Calculated properties

1. B2 TiRu in Pm-3m, #221: HSE unit-cell volume 28.53 Å³, number of atoms in the cell 2
2. simple cubic Bi in Pm-3m: WC volume of the conventional unit cell 33.82 Å³, number of atoms in the cell 1
3. ordered Zr0.75Ti0.25O2 in P-4m2, #115: GGA-PBEsol cell volume V (12 atoms) 128.6 Å³
4. Ag2ZnSiS4 in P1: r²SCAN unit cell volume 499.2 Å³, number of atoms in the cell 24, volume per atom 20.80 Å³
5. Cd2As3P in C2: PET-OMAD-S (machine-learned potential) cell volume 287.3 Å³, number of formula units Z 2
6. BaAl2Se4 in I422, #97: PET-OMat-S+D3(BJ) (machine-learned potential) volume of the unit cell 395.9 Å³, number of formula units Z 2
7. BaLiBiTe3 in P2_1/m, #11: SOGGA unit cell volume 394.2 Å³, number of formula units Z 2
8. HfTiSn2C4 in P3m1: GGA-PBEsol volume of the unit cell 121.1 Å³, number of atoms in the cell 8
9. CsKSnF6 in P312: PBEsol+D3(BJ) (remark: doubtful: it relaxed to a cell whose proportions differ from the given one's by over 8%) cell volume V (Z = 1) 178.9 Å³
10. AuHg2InS4 in Cm, #8: PET-MAD-S 1.6 (machine-learned potential) volume of the unit cell 402.2 Å³, number of atoms in the cell 16, volume per atom 25.14 Å³
11. V2OTe2 in I4/mmm, #139: r2SCAN+rVV10 unit cell volume (Z = 2) 213.3 Å³
12. MgHg2Zn2Te5 in R3m, #160: r²SCAN volume of the conventional unit cell (hexagonal axes) 968.8 Å³, number of formula units Z 3
13. Zr2PdCu in P4/mmm, #123: AM05 cell volume V 69.65 Å³, number of atoms in the cell 4
14. Pd3PtGe2 in Ibam, #72: r²SCAN conventional cell volume (Z = 4) 376.8 Å³
15. CrMnAs2 in Pmn21: MACE-MPA-0 (machine-learned potential) volume of the unit cell (Z = 2) 121.0 Å³
16. CoFe3B2 in Fmm2, #42: GGA-PBE unit cell volume 213.8 Å³, number of formula units Z 4, volume per atom 8.906 Å³
17. Ba2CaF8 in Cm, #8: r²SCAN cell volume V (Z = 2) 337.0 Å³
18. GaAlAsP in Cm, #8: GGA-PBEsol cell volume 515.6 Å³, number of formula units Z 6
19. NaLiF2 in Fd-3m: r²SCAN cell volume V (64 atoms) 640.6 Å³, volume per atom 10.01 Å³
20. VTiSi2 in Cmmm, #65: MACE-MPA-0 (machine-learned potential) cell volume (8 atoms) 109.2 Å³, volume per atom 13.65 Å³
21. RbTl2AgBr4 in Cmcm, #63: r2SCAN+rVV10 volume of the conventional unit cell (32 atoms) 1115 Å³, volume per atom 34.83 Å³
22. NiMo in Pm-3m, #221: EAM (force field) cell volume (2 atoms) 27.49 Å³
23. SnGe8C in R3m, #160: HISS conventional cell volume (hexagonal axes) 641.0 Å³, number of formula units Z 3, volume per atom 21.37 Å³
24. CdNbPd2 in P4/mmm, #123: BEEF-vdW conventional cell volume 69.06 Å³, number of atoms in the cell 4
25. Ag3Hg2In3Te8 in P-4, #81: GGA-PBEsol unit-cell volume 534.2 Å³, number of atoms in the cell 16, volume per atom 33.39 Å³
26. Ba12Ag5In in Immm, #71: r²SCAN unit cell volume (Z = 2) 1578 Å³
27. Ti4CoPt in P4/mmm, #123: MS0 cell volume V 91.24 Å³, number of atoms in the cell 6
28. Y5Al2Se2 in Cmce, #64: r²SCAN unit-cell volume 903.2 Å³, number of formula units Z 4
29. ordered Ga0.25Al0.75N in Amm2, #38: PET-MAD-S 1.6+D3(BJ) (machine-learned potential) unit cell volume (16 atoms) 169.2 Å³
30. Ca2CuAl3 in P63/mmc: SevenNet-l3i5 (machine-learned potential) volume of the conventional unit cell (Z = 2) 244.4 Å³
31. AlZr3Ti2 in P4/mmm, #123: WC volume of the conventional unit cell 117.0 Å³, number of atoms in the cell 6
32. NiZr in P2_1/m, #11: PET-OMat-S (machine-learned potential) cell volume V 66.78 Å³, number of formula units Z 2